Calculated properties

formula & space group & system & theory & remark & result \\
\hline
RhRu2Ta & No. 123 & - & DFT-r2SCAN & - & C11 418 GPa; C12 237 GPa; C13 235 GPa; C33 412 GPa; C44 209 GPa; C66 192 GPa \\
Na6Au2O & Fm-3m & - & DFT-r2SCAN & - & electron count per formula unit in the interstitial region 0.41 \\
F4Zr & No. 84 & - & DFT-r2SCAN & - & electron–LO-phonon coupling constant α_e 6.51; average LO phonon energy 66 meV \\
Ga2Pd9Y & No. 123 & - & DFT-r2SCAN & - & density of electronic states at ε_F 0.66 per eV per atom \\
In0.125Al0.75Ga0.125N–AlN heterointerface, pseudomorphic on Al0.25Ga0.75N(0001) & - & - & HSE06 with spin–orbit coupling & this method failed a lab check: barrier for holes & valence-band offset (In0.125Al0.75Ga0.125N minus AlN) 0.197 eV \\
Cu2S3Sn & No. 43 & - & HISS & - & computed electronic band gap 0.97 eV \\
CaMnP2W & No. 119 & -1% uniaxial strain along [100] & DFT-r2SCAN & doubtful & energy relative to the unstrained structure 0.349 meV per atom; stress along the uniaxial loading direction (positive for tension) -0.550 GPa \\
amorphous Zr33.33O66.67 & - & C replacing Zr (C_Zr), mean over sites & DFT-HSE06 & this method missed its lab check; a learned potential made the glass & E_vert(-2→-1) referenced to the valence band maximum 1.03 eV; vertical CTL (-2 → -1) depth from the CBM 4.18 eV \\